Simulation summary

beta-Si₃N₄, platinum replacing silicon (Pt(Si)) by r2SCAN with HSE06 band edges -> transition level ε(2+/+) measured from the VBM 0.20 eV, transition level ε(2+/+) measured down from the CBM 5.57 eV, transition level ε(+/0) measured from the VBM 1.15 eV, transition level ε(+/0) measured down from the CBM 4.62 eV, transition level ε(0/-) measured from the VBM 2.28 eV, transition level ε(0/-) measured down from the CBM 3.49 eV
PtSiSb [#61], carbon replacing antimony (C(Sb)) by r2SCAN with HSE06 band edges -> transition level ε(0/-) measured from the VBM 0.00 eV, transition level ε(0/-) measured down from the CBM 0.38 eV
ordered Hf₀.₇₅Ti₀.₂₅O₂ [#121], chlorine replacing oxygen (Cl(O)), site 8i at 0.22 0.22 0.41 by r2SCAN with HSE06 band edges (remark: further charges may be stable) -> transition level ε(+/0) measured from the VBM 4.29 eV, transition level ε(+/0) measured down from the CBM 0.87 eV
HfS₂ [#227], aluminum replacing hafnium (Al(Hf)) by hybrid DFT (HSE06) -> transition level ε(+/-) measured from the VBM 0.46 eV, transition level ε(+/-) measured down from the CBM 0.98 eV